Computed values

## CrMnPBi (space group P3m1, No. 156)
DFT-PBEsol results
volume of the conventional unit cell: 66.54 Å³
number of formula units Z: 1
volume per atom: 16.64 Å³

## Ba2SrCaS4 (space group P2/m)
DFT-r2SCAN results
volume of the conventional unit cell: 232.9 Å³
number of atoms in the cell: 8

## Te4TiGeO12 (space group P-1)
DFT-PBEsol results
volume of the conventional unit cell (Z = 1): 276.9 Å³

## Hg<sub>3</sub>Tl<sub>2</sub>Se<sub>3</sub>S (space group Cc, No. 9)
r²SCAN+rVV10 results
volume of the conventional unit cell (Z = 4): 978.5 Å³
volume per atom: 27.18 Å³

## KPrP4O12 (space group C2/c)
DFT-r2SCAN results
volume of the conventional unit cell: 994.3 Å³
number of formula units Z: 4

## B2 PdCu (space group Pm-3m, No. 221)
EAM (force field) results
volume of the conventional unit cell (Z = 1): 27.31 Å³
volume per atom: 13.65 Å³

## Ti5Rh (space group C2/m)
PET-MAD-S 1.6 (machine-learned potential) results
volume of the conventional unit cell (Z = 2): 195.4 Å³

## AlN (space group F-43m)
AM05 results
volume of the conventional unit cell: 84.28 Å³
number of atoms in the cell: 8
volume per atom: 10.54 Å³

## TaPt2Si3 (space group Pmc21)
DFT-PBEsol results
volume of the conventional unit cell: 180.8 Å³
number of atoms in the cell: 12
volume per atom: 15.07 Å³

## TiSe<sub>2</sub>Cl<sub>2</sub> (space group P-1, No. 2)
r²SCAN+D3(BJ) results
volume of the conventional unit cell: 232.8 Å³
number of formula units Z: 2

## Ba2UMnS4O2 (space group I4/mmm)
DFT-PBEsol results
volume of the conventional unit cell (Z = 2): 425.1 Å³

## Ag<sub>3</sub>SeF<sub>2</sub> (space group Immm, No. 71)
DFT-PBEsol results
volume of the conventional unit cell (Z = 2): 196.0 Å³
volume per atom: 16.34 Å³

## TiSc<sub>2</sub>GeN (space group P4/mmm, No. 123)
DFT-r2SCAN results
volume of the conventional unit cell (5 atoms): 77.73 Å³

## BiAuW<sub>5</sub> (space group R3m, No. 160)
DFT-r2SCAN results
volume of the conventional unit cell (hexagonal axes, Z = 3): 365.6 Å³
volume per atom: 17.41 Å³

## Al<sub>4</sub>Zn<sub>2</sub>Ba<sub>3</sub> (space group C2/m, No. 12)
DFT-r2SCAN results
volume of the conventional unit cell (Z = 2): 524.0 Å³

## HgTl<sub>2</sub>SiSe<sub>4</sub> (space group I-42m, No. 121)
MACE-MPA-0 (machine-learned potential) results
volume of the conventional unit cell: 471.8 Å³
number of atoms in the cell: 16
volume per atom: 29.49 Å³

## pyrophanite (TiMnO<sub>3</sub>)
PET-OMat-S (machine-learned potential) results
volume of the conventional unit cell (hexagonal axes, Z = 6): 338.4 Å³
volume per atom: 11.28 Å³

## AlIn<sub>2</sub>N<sub>3</sub> (space group P3m1, No. 156)
PET-MAD-S 1.6 (machine-learned potential) results
volume of the conventional unit cell (Z = 2): 165.5 Å³
volume per atom: 13.79 Å³

## AlZnPdBa (space group R3m, No. 160)
rev-vdW-DF2 results
volume of the conventional unit cell (hexagonal axes): 298.9 Å³
number of formula units Z: 3

## InPt<sub>2</sub>Zr<sub>2</sub> (space group P4/mbm, No. 127)
DFT-r2SCAN results
volume of the conventional unit cell: 195.1 Å³
number of formula units Z: 2

## In<sub>3</sub>AlN<sub>2</sub>PAs (space group Pm, No. 6)
DFT-HSE06 results
volume of the conventional unit cell (8 atoms): 152.8 Å³
volume per atom: 19.09 Å³

## Cd<sub>14</sub>Pt<sub>3</sub>Ba<sub>2</sub> (space group R-3m, No. 166)
DFT-r2SCAN results
volume of the conventional unit cell (hexagonal axes, 57 atoms): 1279 Å³

## YSrRbF<sub>6</sub> (space group P-6, No. 174)
DFT-HSE06 results
volume of the conventional unit cell (Z = 1): 132.4 Å³
volume per atom: 14.71 Å³

## NiTeSe (space group P3m1, No. 156)
DFT-PBEsol results
volume of the conventional unit cell: 58.01 Å³
number of atoms in the cell: 3
volume per atom: 19.34 Å³